DFT results

DFT-r2SCAN predicts that triclinic Sr2LaRuO6 (P-1, no. 2) has a unit-cell volume of 147.7 Å³, a number of atoms in the cell of 10 and a volume per atom of 14.77 Å³.
DFT-PBE gives hexagonal Ni6Ga2Si (P-62m, no. 189) a cell volume V (Z = 1) of 104.9 Å³ and a volume per atom of 11.65 Å³.